crystal & space group & theory & unit cell volume (hexagonal axes, Z = 3) [Å³] \\
\hline
Ca2OS & R-3m & DFT-PBEsol & 210.8 \\